Task: estimate the r²SCAN result for tetragonal Mn2AgAl3 (space group P4/mmm) (-4.5% uniaxial strain along [001], other dimensions held).
Answer: electronic density of states near the Fermi level (within about 0.2 eV) 0.358 states/eV per atom, near-EF spin polarization 1.39 % and maximum local spin moment 2.923 μ_B

Q: What does DD-RSH-CAM give for Sn on Y's site in cubic Y2O3 (space group Ia-3) (site 8a at 0 0 0)?
A: The full width at half maximum of the emission band at 300 K for hole capture at charge -2 is 0.71 eV.

Q: What does HSE06 with spin–orbit coupling give for mobile holes (h⁺) in plumboselite (Pb3O2(SeO3))?
A: The absolute Seebeck coefficient S(T = 900 K) at doping level N = 1e+18 cm⁻³ is 745 μV K⁻¹, the absolute Seebeck coefficient S(T = 900 K) at doping level N = 1e+19 cm⁻³ is 546 μV K⁻¹, the absolute Seebeck coefficient S(T = 900 K) at doping level N = 1e+20 cm⁻³ is 349 μV K⁻¹ and the absolute Seebeck coefficient S(T = 900 K) at doping level N = 1e+21 cm⁻³ is 158 μV K⁻¹.

Q: What does r²SCAN+rVV10 give for orthorhombic SrTbCuTe3 (space group Cmcm)?
A: The E_f is -1.42 eV/atom.

Task: estimate the r²SCAN+rVV10 shifted to the HSE06 gap result for orthorhombic PtS2 (space group Pbca).
Answer: RI (long-wavelength limit) 2.94, electronic part of the relative permittivity (εel) 8.64, n at 589 nm 3.23, static electronic birefringence 0.803, birefringence Δn at 589 nm 1.009 and direct-transition absorption onset at α = 1 × 10⁴ cm⁻¹ 2.70 eV

Task: estimate the rVV10 result for trigonal Zn2Ga2S5 (space group P-3m1).
Answer: volume per atom 20.1 A^3/atom

Q: What does PBEsol give for trigonal Mg3Zn3SeTe5 (space group P3m1)?
A: The lowest optical phonon frequency at Γ (imaginary shown as negative) is 20.72 cm-1, the orientation-averaged phonon thermal conductivity at 300 K is 3.701 W/m·K, the κ_lat ⊥ c at 300 K is 4.242 W/m·K and the κl,avg (300 K, no isotope scattering) is 3.789 W/m·K.

Q: What does r²SCAN give for orthorhombic Nb2IrGa (space group Pmmm)?
A: The elastic modulus c11 is 410 GPa, the elastic modulus c12 is 141 GPa, the elastic modulus c13 is 93.1 GPa, the elastic modulus c22 is 335 GPa, the elastic modulus c23 is 191 GPa and the elastic modulus c33 is 325 GPa.

Task: estimate the r²SCAN result for CuZn3O3 (space group Pmm2).
Answer: volume per atom 11.8 A^3/atom

Task: estimate the r²SCAN with spin–orbit coupling result for tetragonal TiMnNi2Pt2Al2 (space group P-4m2).
Answer: magnetic anisotropy constant K -3.06 MJ/m³, magneto-crystalline anisotropy energy E_MCA -2.1 meV per magnetic atom and spin-only magnetisation 0.56 T

Task: estimate the r²SCAN result for the (010) surface of LiHSeO3 (space group P212121) (ending in O over O and LiH, from the bulk band edges).
Answer: VBM depth below vacuum 6.56 eV

Task: estimate the r²SCAN result for orthorhombic SrPtCuIn5 (space group Imm2).
Answer: Vzz at the Sr nucleus 4.95 ×10²¹ V/m², EFG asymmetry (Sr) 0.06, unsigned quadrupole coupling constant (QCC) of Sr 36.5 MHz, highest Sr NQR frequency 6.08 MHz, Vzz at the Cu nucleus 1.14 ×10²¹ V/m² and EFG asymmetry (Cu) 0.51